| compound | symmetry | case | theory | remark | result | expt. |
|---|---|---|---|---|---|---|
| CaMnOS | Pnma | - | r²SCAN shifted to the HSE06 gap | - | RI (long-wavelength limit) 2.12; clamped-ion dielectric permittivity ε(∞) 4.51; refractive index at 589 nm 2.21; double refraction at long wavelengths 0.109; double refraction for 589 nm light 0.138; Abbe no. 17 | - |
| a-Ge0.12Si0.21Te0.38Se0.29 | - | - | r²SCAN+rVV10 | a learned potential made the glass | density d 4.26 g/cm³ | - |
| MgGa2O4 | R3m | - | r²SCAN shifted to the HSE06 gap | - | index of refraction at 589 nm for light polarized perpendicular to the c-axis 1.85; refractive index along the c axis at 589 nm 1.84 | MgGa2O4 (spinel, Fd-3m): refractive index 1.88 (single crystal, at 600 nm, ellipsometry) |
| Sr2Zr3O8 | C2/m | - | GW (G0W0 from PBEsol) | - | calculated VBM–CBM gap 5.90 eV | - |
| Li2NiCuO4 | P2/m | neutral O vacancy (3-fold site), 32-atom cell, from the pure elements | GGA-PBEsol | - | defect formation enthalpy ΔHf 2.21 eV | - |
| LaY17Bi6O36 | P1 | (1-10) surface | r²SCAN | - | surface formation energy 0.93 J/m^2 | - |
| Hf2GaN | P63/mmc | uniaxially strained by +1% along [1-100] | PET-OMat-S (machine-learned potential) | - | lowest q = 0 optical phonon frequency ν_opt (minus sign if imaginary) 54.90 cm-1 | - |
| Y4TiSi2O9F6 | Cmcm | calculated at 600 K | r²SCAN | - | frequency ω at which the normalized cumulative κL of 100 nm grains reaches 50% 74 cm-1; frequency ω at which the normalized cumulative κL of 100 nm grains reaches 90% 343 cm-1 | - |
| Pd2SnGe | Pmn21 | - | r²SCAN | metallic, and in good metals electrons carry most of the heat | Pugh ratio (K/G) 2.94; longitudinal speed of sound 4.35 km/s; transverse wave speed cT 2.10 km/s; vm 2.37 km/s; characteristic Debye temperature Θ 270 K; minimum lattice thermal conductivity κ_min 0.70 W/m·K | - |
| RbK2Np3S8 | Cm | - | r²SCAN+rVV10 | - | magnetic moment 0.57 μB per atom | - |
| La5AuIn2 | Pbam | - | r²SCAN | - | La 5d PDOS at EF (states/eV/La atom) 1.16; La 4f PDOS at EF (states/eV/La atom) 0.13; Au 5d PDOS at EF (states/eV/Au atom) 0.16; In 5s PDOS at EF (states/eV/In atom) 0.036; In 5p PDOS at EF (states/eV/In atom) 0.62 | - |
| FeCo2Ni5 | P2/m | - | mBEEF | doubtful: it includes the strain energy of another functional's geometry | formation energy per atom -0.06 eV atom⁻¹ | - |